DFT results

crystal, space group, method, remark, result
BeHgZn₂Te₄, C2, PET-OMat-S+D3(BJ) (machine-learned potential), -, unit-cell volume 897.3 Å³; number of formula units Z 4
AgReO₄, Cmcm, r2SCAN, -, unit-cell volume (Z = 4) 404.9 Å³
Li₂ZnB₂O₅, P2₁, r2SCAN, -, unit-cell volume (Z = 2) 159.4 Å³
Mg₃Si₂GeSb₆, P31m, PBEsol, -, unit-cell volume 369.8 Å³; number of atoms in the cell 12
CsTmCdTe₃, Cmcm, r²SCAN+rVV10, -, unit-cell volume (Z = 4) 870.7 Å³; volume per atom 36.28 Å³
Mg₂FeCu₃, R-3m, PBEsol, not the ground state, "unit-cell volume (hexagonal axes, 18 atoms) 252.5 Å³; volume per atom 14.03 Å³"
MgMo₂Pt₃, P4/mmm, MS-B86bl, -, unit-cell volume 90.84 Å³; number of atoms in the cell 6
Li₂Mg₂AsP, P-4m2, MACE-MPA-0 (machine-learned potential), -, unit-cell volume 113.8 Å³; number of atoms in the cell 6
rhombohedral Sb₂Se₃, -, SevenNet-l3i5+D3(BJ) (machine-learned potential), -, unit-cell volume (hexagonal axes) 388.5 Å³; number of formula units Z 3
CuGaSn2O6, R3, PBEsol, -, unit-cell volume (hexagonal axes) 340.2 Å³; number of atoms in the cell 30; volume per atom 11.34 Å³
ordered In₀.₈Al₀.₂As, R3m, PBE, -, "unit-cell volume (hexagonal axes, 30 atoms) 850.0 Å³; volume per atom 28.33 Å³"
Mg₃Sn₃Se₂Te₄, C2/m, SOGGA11, -, unit-cell volume (24 atoms) 643.5 Å³
LaAuGe, P-6m2, r2SCAN, -, unit-cell volume 72.41 Å³; number of formula units Z 1
Hf₂OS₃, P2₁/m, r²SCAN+rVV10, -, unit-cell volume (Z = 2) 239.3 Å³
Ba3LaY3O9, R3, HSE06, -, "unit-cell volume (hexagonal axes, Z = 3) 846.4 Å³"
NaLa(CO₃)₂, Pmc2₁, PBE, -, unit-cell volume 266.4 Å³; number of formula units Z 2
LaNi₂Sn₂, I4/mmm, MACE-MPA-0 (machine-learned potential), -, unit-cell volume (10 atoms) 212.7 Å³
InSiPS, R3m, r²SCAN+rVV10, -, unit-cell volume (hexagonal axes) 279.2 Å³; number of atoms in the cell 12
infinite-layer CaCuO₂, -, r2SCAN, -, unit-cell volume 46.49 Å³; number of atoms in the cell 4; volume per atom 11.62 Å³
Ba₂AuGaN, P2₁/m, r²SCAN+rVV10, -, unit-cell volume 262.2 Å³; number of formula units Z 2
AlAgSeS, P3m1, r2SCAN, -, unit-cell volume (12 atoms) 238.3 Å³
Ga₂SnTe, I-42d, HSE06, -, unit-cell volume (16 atoms) 482.3 Å³; volume per atom 30.14 Å³
Mg3HgSTe3, Pmm2, PBEsol, -, unit-cell volume 246.7 Å³; number of formula units Z 1
In3Al2PAs4, R3m, HSE06, -, "unit-cell volume (hexagonal axes, 30 atoms) 768.9 Å³"